GaP, doped with 10^17 cm⁻³ Mg, grown at 720 °C with anion share 0.9 and 10^−1 bar of hydrogen, annealed at 550 °C; VASP (PBEsol with hybrid band edges); log10 of the holes per cm³ 16.92; log10 of the compensating charge per cm³ 16.11; supersaturation 0.0690 eV
GaSb with Si impurities at 10^20.38 cm⁻³, grown at 700 °C under conditions corresponding to 0 on a scale from anion-poor (0) to anion-rich (1); our DFT code (r2SCAN); log10 of the holes per cm³ 20.38; supersaturation -0.0843 eV
CuGaO2–CuScO2 mixed crystal with 25% CuScO2 and Na impurities at a density of 10^20.45 cm⁻³ (growth conditions: 1100 °C, anion share 1, copper share 1); our DFT code (r2SCAN); log10 of the holes per cm³ 20.22; log10 of the compensating charge per cm³ 16.68; log10 of the solubility per cm³ 20.38; supersaturation 0.0228 eV
InP, doped with 10^18 cm⁻³ Mg, grown at 700 °C with anion share 0.7; our DFT code (r2SCAN); log10 of the holes per cm³ 17.92; log10 of the compensating charge per cm³ 13.46; supersaturation -0.386 eV
WSe2, doped with 10^17.1 cm⁻³ Nb, grown at 1100 °C with anion share 0.3 and 10^−3.5 bar of hydrogen, annealed at 425 °C; VASP (PBEsol); log10 of the holes per cm³ 17.02; acceptor level 0.0789 eV; log10 of the solubility per cm³ 21.23; supersaturation -1.73 eV
SnS with Na impurities at 10^19.85 cm⁻³, grown at 450 °C under conditions corresponding to 0.7 on a scale from anion-poor (0) to anion-rich (1); HSE (33% exact exchange) defect energies in mass action; log10 of the holes per cm³ 19.85; log10 of the compensating charge per cm³ 16.84; log10 of the solubility per cm³ 19.70; supersaturation 0.0516 eV
SnSe with Tl impurities at 10^18.5 cm⁻³, grown at 250 °C under conditions corresponding to 1 on a scale from anion-poor (0) to anion-rich (1); VASP (PBEsol with hybrid band edges); log10 of the holes per cm³ 18.50
gallium-doped germanium with a dopant concentration of 10^20.29 cm⁻³, grown at 850 °C under a hydrogen partial pressure of 10^−1.5 bar and subsequently annealed at 650 °C; our DFT code (r2SCAN); log10 of the holes per cm³ 20.29; acceptor level 0.00847 eV; log10 of the solubility per cm³ 20.91
SnS with Tl impurities at 10^19.2 cm⁻³, grown at 450 °C under conditions corresponding to 0.5 on a scale from anion-poor (0) to anion-rich (1); VASP (PBEsol with hybrid band edges); log10 of the holes per cm³ 19.20; log10 of the compensating charge per cm³ 14.56
WS2, doped with 10^18.7 cm⁻³ Nb, grown at 900 °C with anion share 0.65; HSE06 defect energies in mass action; log10 of the holes per cm³ 17.58
hexagonal 4H-SiC with Ga at a doping level of 10^20.65 cm⁻³ (growth conditions: 2200 °C, anion share 1); our DFT code (r2SCAN); log10 of the holes per cm³ 20.65
GaAs with an AlAs content of 40% and magnesium doping of 10^18.3 cm⁻³, for a growth temperature of 850 °C and an anion share of 0.42; VASP (PBEsol with hybrid band edges); log10 of the holes per cm³ 18.16; acceptor level 0.0353 eV; log10 of the compensating charge per cm³ 16.44; supersaturation -0.0783 eV
ZnTe, doped with 10^18.1 cm⁻³ As, grown at 1000 °C with anion share 0.23 and 10^−1 bar of hydrogen, annealed at 500 °C; VASP (PBEsol with hybrid band edges); log10 of the holes per cm³ 17.93; log10 of the compensating charge per cm³ 15.82; supersaturation -0.742 eV
InSe with Cd impurities at 10^17.1 cm⁻³, grown at 570 °C under conditions corresponding to 1 on a scale from anion-poor (0) to anion-rich (1); HSE06 defect energies in mass action; log10 of the holes per cm³ 16.67; log10 of the compensating charge per cm³ 15.11; log10 of the solubility per cm³ 16.43; supersaturation 0.165 eV
ZnTe with a CdTe content of 35% and phosphorus doping of 10^20.2 cm⁻³, for a growth temperature of 1000 °C and an anion share of 0.25; our DFT code (r2SCAN); log10 of the holes per cm³ 20.20; log10 of the compensating charge per cm³ 17.02
magnesium-doped CuGaO2 with a dopant concentration of 10^20.7 cm⁻³, grown at 700 °C with anion and copper shares of 0.7 and 1 respectively; our DFT code (r2SCAN); log10 of the holes per cm³ 19.46; acceptor level 0.452 eV; log10 of the compensating charge per cm³ 12.95
zinc-doped GaAs with a dopant concentration of 10^17.4 cm⁻³, annealed at 400 °C after growth at 700 °C, an anion share of 0.38 and a hydrogen partial pressure of 10^−1 bar; HSE (33% exact exchange) defect energies with PBEsol corrections in mass action; log10 of the holes per cm³ 17.36
zinc-doped CuGaSe2 containing 10 mol% CuInSe2, with a dopant concentration of 10^15.7 cm⁻³, after growth in 10^0 bar of hydrogen at 550 °C, copper share 0.8 and anion share 1 followed by annealing at 350 °C; VASP (PBEsol with hybrid band edges); log10 of the holes per cm³ 17.89; log10 of the compensating charge per cm³ 19.94; supersaturation -1.00 eV
BP with Be impurities at 10^18.25 cm⁻³, grown at 1100 °C under conditions corresponding to 0.5 on a scale from anion-poor (0) to anion-rich (1); our DFT code (r2SCAN); log10 of the holes per cm³ 18.04; acceptor level 0.0727 eV; supersaturation -0.360 eV
GaP with a GaAs content of 10% and beryllium doping of 10^20.1 cm⁻³, for a growth temperature of 1000 °C and an anion share of 0.6; VASP (PBEsol with hybrid band edges); log10 of the holes per cm³ 19.58; supersaturation 0.113 eV
GaSb with Cd impurities at 10^18.43 cm⁻³, grown at 500 °C under conditions corresponding to 0.9 on a scale from anion-poor (0) to anion-rich (1); our DFT code (r2SCAN); log10 of the holes per cm³ 18.43; acceptor level 0.0120 eV; log10 of the solubility per cm³ 20.09; supersaturation -0.492 eV
BAs, doped with 10^16.5 cm⁻³ Be, grown at 900 °C with anion share 1 and 10^−2 bar of hydrogen, annealed at 900 °C; VASP (PBEsol); log10 of the holes per cm³ 16.48; acceptor level 0.0454 eV; supersaturation -1.06 eV
ZnTe with 35% CdTe, doped with 10^20.2 cm⁻³ As, grown at 1000 °C with anion share 0.55; VASP (PBEsol with hybrid band edges); log10 of the holes per cm³ 19.64; acceptor level 0.0577 eV; log10 of the compensating charge per cm³ 19.78; supersaturation 0.467 eV
InSe with a GaSe content of 20% and cadmium doping of 10^15 cm⁻³, for a growth temperature of 325 °C and an anion share of 1; VASP (PBEsol with hybrid band edges); log10 of the holes per cm³ 14.56; log10 of the solubility per cm³ 15.25; supersaturation -0.0541 eV
GaSe with Mg impurities at 10^18 cm⁻³, grown at 800 °C under conditions corresponding to 1 on a scale from anion-poor (0) to anion-rich (1); VASP (PBEsol); log10 of the holes per cm³ 17.80
ZnTe with P impurities at 10^18.82 cm⁻³, grown at 1000 °C under conditions corresponding to 1 on a scale from anion-poor (0) to anion-rich (1); VASP (PBEsol); log10 of the holes per cm³ 19.54; acceptor level 0.0447 eV; log10 of the compensating charge per cm³ 15.13; supersaturation -0.241 eV
zinc-doped CuInSe2 with a dopant concentration of 10^18 cm⁻³, grown at 950 °C with anion and copper shares of 0.8 and 0.5 respectively; VASP (PBEsol); log10 of the holes per cm³ 20.85; acceptor level 0.0386 eV; supersaturation -0.917 eV
Si with 10% Ge, doped with 10^19.55 cm⁻³ B, grown at 400 °C; VASP (PBEsol with hybrid band edges); log10 of the holes per cm³ 19.55; acceptor level 0.0254 eV; supersaturation 0.619 eV
SnS with a SnSe content of 10% and sodium doping of 10^17.8 cm⁻³, for a growth temperature of 300 °C and an anion share of 0.85; our DFT code (r2SCAN); log10 of the holes per cm³ 19.29; supersaturation -0.401 eV
ZnTe alloyed with 1% ZnSe, co-doped with 10^19.93 cm⁻³ P and 10^19.3 cm⁻³ Cl and grown at 1000 °C with an anion share of 0.32; HSE (33% exact exchange) defect energies in mass action; log10 of the holes per cm³ 19.79
solid solution of 14% Ge in Si grown at 800 °C and containing 10^19.4 Ga dopant atoms per cm³; our DFT code (r2SCAN); log10 of the holes per cm³ 19.40; acceptor level 0.0354 eV; supersaturation -0.288 eV
GaP, doped with 10^17.2 cm⁻³ Zn, grown at 500 °C with anion share 0 and 10^−2 bar of hydrogen, annealed at 500 °C; VASP (PBEsol with hybrid band edges); log10 of the holes per cm³ 17.12; acceptor level 0.0451 eV; log10 of the solubility per cm³ 16.87; supersaturation 0.0931 eV